* tetragonal TiIr: r2SCAN ρ 13.41 g cm⁻³, crystal binding energy relative to isolated atoms 6.84 eV/atom, density of states at the Fermi level 0.93 per eV per atom
* Rb2KAu3Sb2 (R-3m): r2SCAN+rVV10 ρ 6.84 g cm⁻³, energy relative to competing phases 26 meV/atom, crystal binding energy relative to isolated atoms 2.94 eV/atom
* Rb₂Ba₄Si₂O₉ (C2/m, monoclinic): r2SCAN ρ 5.19 g cm⁻³, crystal binding energy relative to isolated atoms 5.49 eV/atom
* Cs₂PtH₆ (Fm-3m, cubic): r2SCAN+D3 ρ 4.41 g cm⁻³, energy relative to competing phases -100 meV/atom
* Co₉H (P6₃mc, hexagonal): r2SCAN ρ 9.03 g cm⁻³, crystal binding energy relative to isolated atoms 4.44 eV/atom, density of states at the Fermi level 0.69 per eV per atom
* K2UO4 (I4/mmm): r2SCAN+rVV10 ρ 5.15 g cm⁻³, energy relative to competing phases -62 meV/atom, crystal binding energy relative to isolated atoms 5.62 eV/atom
* ordered Zr₀.₇₅Ti₀.₂₅O₂ (I-42m, tetragonal): r2SCAN ρ 5.61 g cm⁻³, energy relative to competing phases 22 meV/atom, crystal binding energy relative to isolated atoms 7.32 eV/atom
* ZnThN₂ (R-3m, rhombohedral): r2SCAN+rVV10 ρ 7.47 g cm⁻³, energy relative to competing phases -4 meV/atom, crystal binding energy relative to isolated atoms 5.57 eV/atom
* CdNiO₃ (R-3, rhombohedral): PBE ρ 6.44 g cm⁻³, energy relative to competing phases 48 meV/atom, crystal binding energy relative to isolated atoms 3.78 eV/atom
* NaLi₂Sb (Fm-3m, cubic): r2SCAN ρ 3.34 g cm⁻³, energy relative to competing phases -7 meV/atom, crystal binding energy relative to isolated atoms 2.39 eV/atom
* LiSbS2 (C2/m): r2SCAN ρ 3.56 g cm⁻³, energy relative to competing phases 8 meV/atom, crystal binding energy relative to isolated atoms 3.29 eV/atom
* ordered PI₀.₅Cl₃.₅ (P2₁, monoclinic): r2SCAN+D4 ρ 2.41 g cm⁻³, energy relative to competing phases 85 meV/atom
* K2TiH6 (R32): r2SCAN ρ 1.29 g cm⁻³, crystal binding energy relative to isolated atoms 2.41 eV/atom
* EuPdGa (Pnma, orthorhombic): r2SCAN ρ 8.64 g cm⁻³, energy relative to competing phases -19 meV/atom, crystal binding energy relative to isolated atoms 3.82 eV/atom, density of states at the Fermi level 0.91 per eV per atom
* LiBeBO3 (P21): r2SCAN ρ 2.91 g cm⁻³, crystal binding energy relative to isolated atoms 6.05 eV/atom
* ordered BSe₀.₅S₀.₅ (P2/m, monoclinic): r2SCAN+rVV10 ρ 3.62 g cm⁻³, energy relative to competing phases 22 meV/atom, crystal binding energy relative to isolated atoms 4.92 eV/atom
* AlMoO4 (C2/m): LDA ρ 5.39 g cm⁻³
* LaC3OI (P-3m1): r2SCAN+rVV10 ρ 4.70 g cm⁻³, energy relative to competing phases 83 meV/atom, crystal binding energy relative to isolated atoms 6.74 eV/atom, density of states at the Fermi level 0.00 per eV per atom
* Ba₂FeInO₅ (Imma, orthorhombic): r2SCAN+U ρ 6.10 g cm⁻³, energy relative to competing phases -36 meV/atom
* AgAl₂AsTe₂ (I-4m2, tetragonal): r2SCAN+rVV10 ρ 4.94 g cm⁻³, crystal binding energy relative to isolated atoms 3.54 eV/atom
* ZrH3 (Pm-3n): r2SCAN ρ 5.48 g cm⁻³, energy relative to competing phases 72 meV/atom, crystal binding energy relative to isolated atoms 3.57 eV/atom, density of states at the Fermi level 0.21 per eV per atom
* Na₃PO₄ (Pmn2₁, orthorhombic): r2SCAN ρ 2.51 g cm⁻³, energy relative to competing phases 13 meV/atom, crystal binding energy relative to isolated atoms 4.60 eV/atom [experiment: Na3PO4 (P-421c): cohesive energy 3550.7 kJ/mol (enthalpy of atomisation at 298 K)]
* MnCoSb₂ (P-3m1, trigonal): r2SCAN ρ 7.81 g cm⁻³, energy relative to competing phases 8 meV/atom, crystal binding energy relative to isolated atoms 3.44 eV/atom, density of states at the Fermi level 0.32 per eV per atom
* GeBr (P-3m1, trigonal): r2SCAN+rVV10 ρ 4.25 g cm⁻³, crystal binding energy relative to isolated atoms 3.17 eV/atom